Calculated properties

DFT-HSE06 run on Lu3AlO (Pm-3m) finished: volume of the conventional unit cell (5 atoms) = 97.72 Å³
DFT-HSE06 run on Zn15PdHf16O48 (P1) finished: cell volume (80 atoms) = 932.0 Å³
DFT-PBEsol run on Sn3Si7C2 (Cm) finished: unit cell volume = 431.4 Å³, number of atoms in the cell = 24
DFT-PBE run on TiNbO4 (I-4m2) finished: unit cell volume (12 atoms) = 151.4 Å³
DFT-PBEsol run on HgZn2Te3 (C2) finished: unit cell volume = 321.7 Å³, number of formula units Z = 2
DFT-r2SCAN run on ScPtP (P63/mmc) finished: cell volume (Z = 2) = 102.2 Å³
DFT-PBEsol run on ordered Ge0.75Si0.25 (P2_1/m) finished: unit cell volume (8 atoms) = 177.1 Å³
r2SCAN+rVV10 run on Sr2SeI2 (Pnma) finished: cell volume = 701.6 Å³, number of atoms in the cell = 20, volume per atom = 35.08 Å³